Computed values

According to r2SCAN, harmonic, SrSb [P-6m2] has an edge wavenumber ratio ν_high/ν_low for the first gap in the r2SCAN lattice vibration spectrum (1 in the absence of a gap) of 1, a DFT-r2SCAN zero point energy of 18.1 meV atom⁻¹ and a r²SCAN-calculated S_vib at 298 K of 91.4 J/(mol K).